First-principles data

When As8InPbSi2Zn4 (Amm2, #38) (-1% uniaxial strain along [010]) is calculated with LDA, the D(E) averaged from about 0.4 eV below to about 0.4 eV above EF is 0.303 states/eV per atom. We ran HSE06 on a Cl substitutional on S (6-fold site) in S8Sc6Zr (Fm-3m, #225) (1 in 32) and found that its D(E) averaged from about 0.4 eV below to about 0.4 eV above EF is 0.387 states/eV per atom. We ran rVV10 on Ti substituting for Nb (site 2 of 2) in NbS3-I (P-1) (1 in 8) and found that its D(E) averaged from about 0.4 eV below to about 0.4 eV above EF is 0.263 states/eV per atom. When an In substitutional on Sn in Ir2La3PtSn3 (P31m, #157) (1 in 9) is calculated with optPBE-vdW, the D(E) averaged from about 0.4 eV below to about 0.4 eV above EF is 0.538 states/eV per atom.